Calculated properties

SnCdSeTe (Pmn2_1) / TASK / DOS within ~0.2 eV of EF 0.084 states/eV per atom
Si25C23 (P3m1) / DD-r2SCANH / calculated Eg 2.02 eV
LiEuP3O9 (P-1) / r2SCAN shifted to the HSE06 gap / n(0) 1.60 / ion-clamped dielectric constant 2.57 / real part of the complex refractive index at 589 nm 1.62 / long-wavelength refractive-index anisotropy 0.033 / refractive-index anisotropy at 589 nm 0.034 / Abbe number 58
MgAmSi2O6 (C2/c) / r2SCAN shifted to the HSE06 gap / calculated excess of the optical onset over the energy gap 1.38 eV / direct absorption edge (α = 10 μm⁻¹) 3.76 eV / direct absorption coefficient at 589 nm 0.10 per μm / photovoltaic efficiency limit of a 0.5 μm film from direct optical transitions 7.0 %
Au/AlP (001) interface / r2SCAN with HSE06 band edges (remark: this method failed a lab check: a barrier's change between two contacts on one III–V crystal; this method failed a lab check: a barrier's change between two nitrides or other such compounds on Si or Ge) / n-SBH 0.98 eV / p-SBH 1.27 eV
YIrSi3 (I4mm) / MS-PBEl / calculated Eg 0.00 eV
Mg2Pd2InGa (Pmc2_1) / DFT-r2SCAN / number of 4d electrons per palladium atom in filled states 9.5 / centre of gravity of the occupied Pd 4d states with respect to the Fermi energy -3.42 eV / number of 5s electrons per indium atom in filled states 1.2 / centre of gravity of the occupied In 5s states with respect to the Fermi energy -5.68 eV / number of 5p electrons per indium atom in filled states 2.2 / centre of gravity of the occupied In 5p states with respect to the Fermi energy -3.37 eV
BaRu4Si4 (P4_2/n) / DFT-r2SCAN / electronic DOS at the Fermi energy 0.47 per eV per atom
Sc4Pt3Ga (Im-3m) / r2SCAN, from the optical spectrum / free-carrier plasma energy 5.07 eV
CaCdSn (P-62m) / DFT-HSE06 / calculated Eg^SOC 0.00 eV
Sc4TiMnNi6 (P-3m1) / DFT-r2SCAN / volume per atom 14.5 Å³/atom
YNi2 (111) (Fd-3m) on CaMg2As2 (0001) (P-3m1) / r2SCAN+rVV10 / shortest nearest-neighbor distance across the interface 2.31 angstrom
Ca2GaSn2 (P4/mbm), 119Sn Mössbauer spectroscopy / DFT-r2SCAN / tin isomer shift referenced to SnO2 or CaSnO3 2.15 mm/s / quadrupole splitting ΔEQ of Sn 2.11 mm/s / Vzz(Sn) -25.3 ×10²¹ V/m² / ηQ(Sn) 0.17
YPd2O4 (I4_1/a) / DFT-r2SCAN / real permittivity ε′ at 633 nm 4.6 / imaginary relative permittivity (2nk) at 633 nm 1.5
Ni12Zn9Sn2Ge (Pmmm) / DFT-r2SCAN / compression modulus 164 GPa
Ba8Rh3Ag2 (C2/m) / DFT-r2SCAN / shortest Ba–Rh bond length 2.99 angstrom / shortest Ba–Ag bond length 3.37 angstrom
IrCo2AgAl4 (C2/m), chemically ordered, C2/m / HISS / DOS within ~0.4 eV of EF 0.242 states/eV per atom
BaPdCuSb2 (P4/nmm) / DFT-r2SCAN / formation energy -0.71 eV atom⁻¹
Hf2CuGa2 (C2/m) / DFT-r2SCAN / shortest Cu–Ga bond length 2.35 angstrom / shortest Hf–Ga bond length 2.73 angstrom
Hf3TiN4 (R-3m) / DFT-r2SCAN / (ρλ)_max (worst transport axis) 9.77 ×10⁻¹⁶ Ω m²
Ba3P2O8 (0001) (R-3m)/Si (110) (Fd-3m) interface / r2SCAN+rVV10 with HSE06 band edges / valence band discontinuity ΔEv (positive if higher in Ba3P2O8) -0.585 eV / conduction band discontinuity ΔEc (positive if higher in Ba3P2O8) 5.36 eV
Y2CoF8 (C2/m) / r2SCAN+U / Weiss constant θ -1.4 K
TaPd5Al2 (I4/mmm) / DFT-r2SCAN / Vzz(Al) -0.64 ×10²¹ V/m² / ηQ(Al) 0.00 / Al NQCC (absolute value) 2.29 MHz / maximum aluminum nuclear quadrupole resonance (NQR) frequency 0.686 MHz
LaRu2SiP (I4mm) / DFT-r2SCAN / DOS within ~0.2 eV of EF 0.415 states/eV per atom / isotropically averaged Drude plasma energy 4.022 eV / bare in-plane plasma frequency ωp,ab 3.260 eV / ħω_p,c 5.223 eV / product of resistivity and electron mean free path, averaged over directions 16.24 10⁻¹⁶ Ω m² / ρλ perpendicular to the c-axis 23.34 10⁻¹⁶ Ω m²